Computed values

Cu2ZnSiS2Se2 in Fmm2 (under 6 GPa) was studied in rev-vdW-DF2, where its mean atomic volume equals 18 A^3/atom. Within r²SCAN and r²SCAN+rVV10, RhSbSe4 in C2/m is found to have a max. polar LO freq. of 262 cm^-1. Within r²SCAN+SOC, TiNbMn2 in P4/mmm is found to have a DOS near E_F (about ±0.2 eV) of 0.555 states/eV per atom, a maximum atom-resolved spin moment of 0.838 Bohr magnetons and a largest magnitude of the atomic orbital moment μ_L of 0.013 Bohr magnetons. Within r²SCAN+rVV10, GaSn2Sb in P-421m is found to have a mean atomic volume of 32 A^3/atom. Co2Ni3Pt2 in C2/m was studied in r²SCAN + spin-orbit coupling, where its magnetic anisotropy constant K equals 5.55 MJ/m³, its MCA energy equals 0.59 meV per magnetic atom, its magnetocrystalline anisotropy field μ₀H_A equals 15 T, its magnetic hardness parameter κ equals 2.76, its BH_max limit equals 182 kJ/m³ and its spin magnetization μ₀M equals 0.96 T. Within r²SCAN+rVV10, RbSnSe2S in P-1 (temperature: 300 K) is found to have a phononic part of the thermal conductivity of 0.69 W/mK, a κ_L (isotopically pure) of 0.69 W/mK, a lattice thermal conductivity at a crystallite size of 100 nm of 0.58 W/mK, a lattice thermal diffusivity α_L of 0.52 mm²/s, a C_V of 1.31 MJ/(m³ K) and a mode-heat-capacity-weighted average anharmonic linewidth as a percentage of frequency of 4.9. Within PBEsol+SOC, BaCo2O6 in P-31m is found to have a DOS near E_F (about ±0.4 eV) of 0.543 states/eV per atom, a maximum atom-resolved spin moment of 1.109 Bohr magnetons and a largest magnitude of the atomic orbital moment μ_L of 0.021 Bohr magnetons. Within DFT (r2SCAN), Na2TiPoO6 in R3 is found to have a density of states effective mass for electrons of 1.1 mₑ, a CB effective density of states at 300 K of 2.8e+19 per cm³, a splitting between the lowest and second-lowest conduction bands of 2.62 eV, a valence-band hole effective mass of 7.9 mₑ, a m_dh* of 19 mₑ and a N_v at 300 K of 2.1e+21 per cm³.